Computed values

| Formula | Symmetry | Theory | Mean Bader atomic volume of barium [Å³] | Mean Bader atomic volume of rhodium [Å³] | Mean Bader atomic volume of indium [Å³] |
|---|---|---|---|---|---|
| Ba2RhIn | Cm | r2SCAN+rVV10 | 46.4 | 31.5 | 32.4 |